- TiMg2GeO6 in R3: PBEsol mean clamped-ion dielectric constant 4.295, average linear thermal expansion coefficient at 300 K 7.902 ppm/K, Grüneisen parameter at 300 K 1.357, isobaric heat capacity at 300 K 184.6 J/(mol K), entropy at 298.15 K 149.3 J/(mol K), mean long-wavelength refractive index 2.072